{"compound": "Hf3Mo3As2P", "space_group": "P-62m", "method": "DFT-r2SCAN", "magnitude of the Mo quadrupole coupling constant [MHz]": 1.90, "highest Mo NQR frequency [MHz]": 0.546, "EFG Vzz (As) [×10²¹ V/m²]": -4.58, "asymmetry parameter η of the As EFG tensor": 0.00, "magnitude of the As quadrupole coupling constant [MHz]": 34.5, "highest As NQR frequency [MHz]": 17.2}
{"compound": "CsCoCl3·2H2O", "space_group": "Pcca", "method": "r²SCAN+U", "magnitude of the Co quadrupole coupling constant [MHz]": 85.7, "highest Co NQR frequency [MHz]": 16.9, "EFG Vzz (O) [×10²¹ V/m²]": -13.5, "asymmetry parameter η of the O EFG tensor": 0.73, "magnitude of the O quadrupole coupling constant [MHz]": 8.38, "highest O NQR frequency [MHz]": 2.32}
{"compound": "InTiSbO6", "space_group": "P-31c", "method": "DFT-r2SCAN", "magnitude of the Ti quadrupole coupling constant [MHz]": 13.1, "highest Ti NQR frequency [MHz]": 2.80, "EFG Vzz (Sb) [×10²¹ V/m²]": 3.48, "asymmetry parameter η of the Sb EFG tensor": 0.00, "magnitude of the Sb quadrupole coupling constant [MHz]": 45.7, "highest Sb NQR frequency [MHz]": 13.7}
{"compound": "Li2V(AsO4)(CO3)", "space_group": "P21/m", "method": "DFT-r2SCAN", "magnitude of the As quadrupole coupling constant [MHz]": 18.6, "highest As NQR frequency [MHz]": 10.2}
{"compound": "intermetallic La2Pd3CuZn4", "space_group": "P-4m2", "method": "DFT-r2SCAN", "magnitude of the Cu quadrupole coupling constant [MHz]": 12.8, "highest Cu NQR frequency [MHz]": 6.39}
{"compound": "zinc manganese indium sulfide ZnMnIn4S8", "space_group": "Cm", "method": "r²SCAN+rVV10", "magnitude of the Mn quadrupole coupling constant [MHz]": 7.06, "highest Mn NQR frequency [MHz]": 2.11}
{"compound": "intermetallic Ti3In2Ga", "space_group": "Cmmm", "method": "DFT-r2SCAN", "magnitude of the Ga quadrupole coupling constant [MHz]": 32.0, "highest Ga NQR frequency [MHz]": 16.0}
{"compound": "barium copper sulfide BaCuS2", "space_group": "P4/nmm", "method": "DFT-r2SCAN", "magnitude of the Cu quadrupole coupling constant [MHz]": 35.9, "highest Cu NQR frequency [MHz]": 17.9}
{"compound": "intermetallic Ba2Ag7Ga2", "space_group": "C2/m", "method": "DFT-r2SCAN", "magnitude of the Ga quadrupole coupling constant [MHz]": 16.8, "highest Ga NQR frequency [MHz]": 8.76}
{"compound": "rubidium scandium tin sulfide Rb2Sc2SnS6", "space_group": "C2/m", "method": "r²SCAN+rVV10", "magnitude of the Sc quadrupole coupling constant [MHz]": 2.59, "highest Sc NQR frequency [MHz]": 0.555, "EFG Vzz (Sn) [×10²¹ V/m²]": -1.75, "asymmetry parameter η of the Sn EFG tensor": 0.45}
{"compound": "Sr3LuRhO6", "space_group": "R-3c", "method": "DFT-r2SCAN", "magnitude of the Lu quadrupole coupling constant [MHz]": 2796, "highest Lu NQR frequency [MHz]": 599, "EFG Vzz (Rh) [×10²¹ V/m²]": 2.77, "asymmetry parameter η of the Rh EFG tensor": 0.00, "EFG Vzz (O) [×10²¹ V/m²]": 7.73, "asymmetry parameter η of the O EFG tensor": 0.13}
{"compound": "LaIn2AlSe6", "space_group": "C2/c", "method": "r²SCAN+rVV10", "magnitude of the In quadrupole coupling constant [MHz]": 167, "highest In NQR frequency [MHz]": 27.3, "EFG Vzz (Al) [×10²¹ V/m²]": -1.97, "asymmetry parameter η of the Al EFG tensor": 0.55, "magnitude of the Al quadrupole coupling constant [MHz]": 7.00, "highest Al NQR frequency [MHz]": 2.00}
{"compound": "potassium calcium plutonium oxide K4CaPu3O12", "space_group": "Im-3m", "method": "r²SCAN+U", "magnitude of the Ca quadrupole coupling constant [MHz]": 0.035, "highest Ca NQR frequency [MHz]": 0.008}
{"compound": "MnIn2Br6Cl2", "space_group": "C2/m", "method": "r²SCAN+U+rVV10", "magnitude of the In quadrupole coupling constant [MHz]": 149, "highest In NQR frequency [MHz]": 24.3, "EFG Vzz (Cl) [×10²¹ V/m²]": 15.9, "asymmetry parameter η of the Cl EFG tensor": 0.46, "magnitude of the Cl quadrupole coupling constant [MHz]": 31.3, "highest Cl NQR frequency [MHz]": 16.2}
{"compound": "intermetallic Sr8Mg2Zn", "space_group": "C2/m", "method": "DFT-r2SCAN", "magnitude of the Zn quadrupole coupling constant [MHz]": 6.68, "highest Zn NQR frequency [MHz]": 1.78}
{"compound": "hafnium zirconium selenide HfZr2Se6", "space_group": "P-31m", "method": "r²SCAN+rVV10", "magnitude of the Zr quadrupole coupling constant [MHz]": 8.85, "highest Zr NQR frequency [MHz]": 2.65, "EFG Vzz (Se) [×10²¹ V/m²]": 0.40, "asymmetry parameter η of the Se EFG tensor": 0.65}